Calculations on CoMnCrO4 in P4_122 (for T = 300 K) with r2SCAN+U yield a median mean free path of heat-carrying phonons of 98 nm, a median velocity of the phonons responsible for heat conduction of 4.0 km s⁻¹ and a κ-weighted median phonon relaxation time of 22 ps.